DFT (LDA) gives Mg1 O6 Zn5 [P3m1] a conventional cell volume of 137.4 Å³ and a number of atoms in the cell of 12.
SevenNet-l3i5 (machine-learned potential) predicts that Cd1 Cu2 Se1 Si1 Te3 [Cm] has a conventional cell volume (Z = 2) of 435.0 Å³.
DFT-PBE predicts that Na1 Nd1 O6 Zr2 [Fm-3m] has a conventional cell volume (40 atoms) of 566.7 Å³.
BEEF-vdW predicts that Hf2SnPtSe8 [P2/m] has a conventional cell volume (Z = 1) of 332.0 Å³.
r2SCAN+D3(BJ) gives Bi4 Cl4 S1 Se3 [Pm] a conventional cell volume of 331.5 Å³ and a number of atoms in the cell of 12.
DFT-r2SCAN predicts that Ta3TiW2C3 [P3m1] has a conventional cell volume (Z = 1) of 118.8 Å³.
MACE-MPA-0 (machine-learned potential) predicts that Cu1 Mn2 S4 Sn1 [I-42m] has a conventional cell volume (Z = 2) of 354.9 Å³ and a volume per atom of 22.18 Å³.
PBE+D3(BJ) predicts that Cd1 Hg1 Mg1 Te4 Zn1 [I-4] has a conventional cell volume of 528.3 Å³, a number of formula units Z of 2 and a volume per atom of 33.02 Å³.